We ran PBEsol on TaNb$_{2}$N$_{3}$ (P4/mmm, #123) and found that its electronic DOS in a window of about ±0.2 eV centered on the Fermi energy is 0.778 states/eV per atom.
We ran r2SCAN+SOC on CoAlGe (P4/nmm, #129) and found that its electronic DOS in a window of about ±0.2 eV centered on the Fermi energy is 0.324 states/eV per atom, its maximum atom-resolved spin moment is 0.654 μB and its maximum absolute local orbital moment is 0.025 μB.
We ran HSEsol on NiPtSn2 (P-3m1) (on the lattice of NiPtBi2) and found that its electronic DOS in a window of about ±0.2 eV centered on the Fermi energy is 0.363 states/eV per atom and its mean carrier speed at the Fermi energy is 10.58 10⁵ m/s.
When ZrMoVN$_{3}$ (Imm2, #44) is calculated with HSE06, the electronic DOS in a window of about ±0.2 eV centered on the Fermi energy is 0.411 states/eV per atom.